DFT results

Cr3Mn13O32 (#12) was studied in r2SCAN+U, where its me* at 6° from the (100) plane normal equals 4.4 mₑ, its effective mass of electrons along the crystallographic b axis equals 15 mₑ and its effective mass of electrons at an angle of 6° to the crystallographic c axis equals 15 mₑ.

AgCu2TeO6 (C2/c) was studied in DFT-r2SCAN, where its me* at 4° from the (100) plane normal equals 2.4 mₑ, its effective mass of electrons at an angle of 4° to the crystallographic c axis equals 5.8 mₑ and its effective mass of electrons along the crystallographic b axis equals 7.3 mₑ.

Within DFT-r2SCAN, HgNa2S2 (#61) is found to have a me* along c of 0.47 mₑ, a me* along a of 0.77 mₑ and an effective mass of electrons along the crystallographic b axis of 1.3 mₑ.

Within DFT-r2SCAN, Rh2O3(II)-type In2O3 is found to have a me* along c of 0.18 mₑ, an effective mass of electrons along the crystallographic b axis of 0.18 mₑ and a me* along a of 0.19 mₑ. Experimentally, In2O3 (Ia-3) has an electron mass of 0.3 m_e (density-of-states). Experimentally, In2O3 (cubic, Ia-3) has an electron mass of 0.3 m_e.

Within DFT-r2SCAN, GaScZn3O6 (#160) is found to have an electron eff. mass (ab plane) of 0.31 mₑ and a me* along c of 0.41 mₑ.

Within r2SCAN+rVV10, C6H8N2OS (P21/c) is found to have an electron mass 2° off the [10−1] direction of 2.5 mₑ, an electron mass 22° off the [101] direction of 5.0 mₑ and an effective mass of electrons along the crystallographic b axis of 15 mₑ.

Within r2SCAN+rVV10, Mg3Cs4Cl10 (#139) is found to have an electron eff. mass (ab plane) of 0.40 mₑ and a me* along c of 0.88 mₑ.

HfMgO3 (#148) was studied in DFT-r2SCAN, where its electron eff. mass (ab plane) equals 2.1 mₑ and its me* along c equals 6.7 mₑ.